crystal & space group & case & experiment & method & result \\
\hline
CrRuZn & #107 & - & - & r2SCAN & average volume per atom 13.4 Å³ per atom \\
HfZrGa & #129 & - & - & r2SCAN & average DOS within approximately ±0.2 eV of the Fermi level 0.855 states/eV per atom \\
ScGa$_{7}$Se$_{20}$ & #8 & - & - & rev-vdW-DF2 & magnetic moment 0.00 μB/atom \\
TiAu2 & I4/mmm & +1.2% biaxial strain in the (100) plane & - & PBEsol & lowest optical phonon frequency at Γ (imaginary shown as negative) 117.5 1/cm \\
Ti$_{5}$Co$_{2}$GaC$_{5}$ & #123 & double counting: fixed, bands: r2scan, kelvin: 600 & - & r²SCAN+DMFT at 600 K with a fixed double counting, paramagnetic & band gap of the paramagnetic state from DMFT 0.0 eV; mass enhancement m*/m from DFT+DMFT 1.50; γ$_{DMFT}$ per f.u. 15.8 mJ/(mol K²); maximum persistent local moment μ$_{loc}$ (one Cartesian component, paramagnetic DMFT) 0.33 Bohr magnetons; maximum instantaneous local moment along a single axis (DMFT) 1.49 Bohr magnetons \\
Y$_{4}$Rh$_{2}$Ir & #166 & - & - & r2SCAN & resistivity–mean free path product along the worst axis 18.8 ×10⁻¹⁶ Ω m² \\
CaAs2 & Pnma & - & - & r2SCAN & fraction of incident sunlight absorbed by an opaque specimen 61 %; daylight transmission at 10 nm thickness 34 %; hyperbolic window width 0.00 eV; ⟨ε$_{2}$^inter⟩ (800–2500 nm) 7.3 \\
Y$_{2}$Ge & #157 & Pb dopant on a Ge site (Pb$_{\mathrm{Ge}}$) (site 2 of 2), on 1 of 9 sublattice sites & - & r2SCAN & average DOS within approximately ±0.4 eV of the Fermi level 1.103 states/eV per atom \\
MoO$_{2}$Br$_{2}$ & #9 & - & - & r²SCAN+rVV10 and r²SCAN & Raman shift Δν̃ of the most intense peak 226 1/cm; percent area of the most intense Raman band 21; absolute Raman efficiency of the dominant peak 5000 ×10⁻⁹ per cm per sr; combined scattering efficiency of all Raman-active modes 24000 ×10⁻⁹ per cm per sr; average electronic permittivity ε$_{el}$ 5.32 \\
2H-CuAlO2 & P63/mmc & - & - & r2SCAN & Cu 3d orbital occupancy per atom 9.6; copper 3d band centre (filled states only, valence band top at zero) -1.70 eV; Al 3p orbital occupancy per atom 0.7; aluminum 3p band centre (filled states only, valence band top at zero) -5.96 eV; O 2p orbital occupancy per atom 5.2; oxygen 2p band centre (filled states only, valence band top at zero) -5.13 eV \\
wurtz-stannite AgCd$_{2}$GaS$_{4}$ & - & - & density 4.726 g/cm³ (orthorhombic, X-ray density) & r2SCAN & E$_{hull}$ 0.0 meV atom⁻¹; E$_{coh}$ per atom 3.18 eV/atom; mass density 4.69 g/cm³ \\
CaAl$_{2}$S$_{4}$ & #166 & - & - & PBEsol+D3(BJ) & m$_{h}$* (harmonic average over directions) 0.748 m_0 \\
TlMnVCl6 & C2 & - & - & r²SCAN+U+rVV10 & E$_{hull}$ 28 meV atom⁻¹; mass density 3.56 g/cm³; SOC-corrected formation energy -1.439 eV/atom \\
AgCd2GaTe4 & I-42m & - & - & r²SCAN+rVV10 & mean onsite force constant of the silver atoms 49 N/m; mean onsite force constant of the cadmium atoms 78 N/m; mean onsite force constant of the gallium atoms 123 N/m; mean onsite force constant of the tellurium atoms 113 N/m \\
Gd3MnAlS7 & P63 & at 600 K & - & r2SCAN & a-axis lattice thermal conductivity of a single 100 nm grain 0.74 W/m·K; single-grain lattice thermal conductivity κ$_{l}$ (b axis, 100 nm grain) 0.74 W/m·K; intragranular κ$_{lat}$ along the c axis (grain size 100 nm) 1.0 W/m·K \\
La$_{2}$MgZn$_{2}$ & #127 & - & - & r2SCAN & density of states at the Fermi level 0.88 per eV per atom \\